Ag$_2$SnV$_3$O$_8$ (space group Cc) / DFT-r2SCAN / total spin moment: 0.00 μB/formula unit
FeNi$_7$B$_4$ (space group Cmm2) / DFT-HSE06 (remark: another spin order may be lower) / magnetic moment per formula unit: 4.73 μB
KSi$_8$As$_3$ (space group C2/m) / DFT-r2SCAN / magnetic moment: 0.00 μB per formula unit
Ag$_{16}$Sn$_7$WTe$_8$S$_{16}$ (space group Fmm2) / r²SCAN+rVV10 / total spin moment per formula unit: 0.00 μB
lacunar spinel AlMo$_4$S$_8$ (space group F$\bar{4}$3m) / DFT-r2SCAN (remark: the magnetic order is undecided) / net magnetisation: 1.00 μB per formula unit
MnSi$_2$O$_6$ (space group C2/c) / DFT-r2SCAN / net magnetic moment: 0.00 μB/formula unit
NaZn$_2$AlO$_4$ (space group Pmn2$_1$) / DFT-HSE06 / net moment per formula unit: 0.00 μB
Ni$_{20}$Pd$_3$B$_6$ (space group Fm$\bar{3}$m) / DFT-PBEsol / magnetic moment: 0.00 μB per formula unit
MnSe$_2$O$_5$ (space group Pbcn) / r²SCAN+U / total spin moment: 0.00 μB/formula unit
KNbCl$_6$ (space group P2$_1$) / r²SCAN+rVV10 / magnetic moment: 0.00 μB per formula unit
HfZr$_7$V$_6$Fe$_6$W$_4$ (space group R3m) / DFT-PBEsol (remark: another spin order may be lower) / M$_{tot}$ per f.u.: 4.62 Bohr magnetons
Na2Co5O10 (space group C2/m) / r²SCAN+U / total spin moment per formula unit: 0.00 μB
Li$_2$EuPb (space group Fm$\bar{3}$m) / DFT-r2SCAN / total spin moment: 0.00 μB per formula unit
AlCo$_2$Ni (space group P4/mmm) / DFT-PBEsol (remark: other calculations of this phase find no net moment) / magnetic moment: 2.78 μB/formula unit
trigonal RbK2ScV2O8 (space group P-3m1, No. 164) / DFT-r2SCAN / net moment per formula unit: 0.00 μB
K$_2$Th$_2$P$_3$F (space group P$\bar{6}$m2) / DFT-r2SCAN / magnetic moment: 0.00 μB/formula unit
AgZnGaS$_3$ (space group C222$_1$) / DFT-r2SCAN / net moment per formula unit: 0.00 μB
tetragonal Cu2DySi2 (space group I4/mmm) / MS-PBEl (remark: other calculations of this phase find no net moment) / magnetic moment: 4.71 μB/formula unit
MnNi$_5$ (space group Cmmm) / OFR2 / net moment per formula unit: 6.49 μB
Al15C8BiS8 (space group C2) / r²SCANh / total magnetic moment: 0.00 μB per formula unit
TlCu$_2$Te$_2$ (space group I4/mmm) / DFT-r2SCAN / total magnetic moment: 0.00 μB per formula unit
MnNbI4Cl2 (space group C2) / r²SCAN+U+rVV10 (remark: the magnetic order is undecided) / total spin moment per formula unit: 4.0 μB
MnPd3Cu2 (space group Cmmm) / DFT-r2SCAN / total spin moment per formula unit: 0.00 μB
MgAlCrO$_4$ spinel (space group Imma) / DFT-HSE06 / total spin moment per formula unit: 0.00 μB